{"formula": "Ni3PtO2(BO3)2", "sg": "#12", "xc": "r²SCAN+U", "effective mass of holes in a direction inclined at 17° to [101] [m_e]": 3.4, "mh* (∥ b) [m_e]": 11, "hole effective mass at 33° from the c axis [m_e]": 15}